First-principles data

YPSe3S in P-1, interstitial Y; r²SCAN+rVV10 with HSE06 band edges (remark: further charges may be stable); zero phonon line (electron capture at charge +3) 1.49 eV; relaxation energy (electron capture at charge +3) 0.28 eV; mean phonon energy (electron capture at charge +3) 18 meV; lower bound on the Huang Rhys factor (electron capture at charge +3) 15.3; classical barrier to nonradiative capture (electron capture at charge +3) 1.28 eV; emission peak if radiative (electron capture at charge +3) 1.20 eV
tetragonal Sr2AgBi in P4/mmm; r²SCAN+rVV10; interband ε2 (3 eV) 7.5; interband ε2 (5 eV) 5.0
hexagonal FeS in P63/mmc; PET-OMat-S (machine-learned potential) (remark: without LO-TO splitting); highest zone-center phonon 297 cm-1
trigonal Ba9S2Br14 in P-3; r²SCAN+rVV10; mean Bader basin volume (Ba) 28.3 Å³; mean Bader basin volume (S) 38.5 Å³; mean Bader basin volume (Br) 42.3 Å³